{"formula": "TiRh5", "sg": "Cmmm, #65", "case": "-2% uniaxial deformation along [001]", "xc": "r2SCAN meta-GGA", "min. optical phonon freq. at Γ (imag. as negative) [cm-1]": 130.9}
{"formula": "Ta2NiRuSn2", "sg": "I-42d, #122", "xc": "r2SCAN + SOC", "remark": "The undoped crystal's own electrons and holes change the coefficient by 10 μV/K or more up to 10¹⁹ per cm³ at 600 K and up to 10²⁰ at 900 K, and the second set's often at heavier doping and lower temperature too. Those values, of which some even have their sign reversed, hang on the gap, and on giving electrons and holes the same relaxation time. HSE06 gives these bands a gap of 0.64 eV", "intrinsic a-axis thermopower at 300 K [μV/K]": -65, "intrinsic a-axis thermopower at 600 K [μV/K]": -90, "intrinsic a-axis thermopower at 900 K [μV/K]": -114, "thermoelectric power of the undoped crystal parallel to the c axis at 300 K [μV/K]": 295, "thermoelectric power of the undoped crystal parallel to the c axis at 600 K [μV/K]": 123, "thermoelectric power of the undoped crystal parallel to the c axis at 900 K [μV/K]": 21}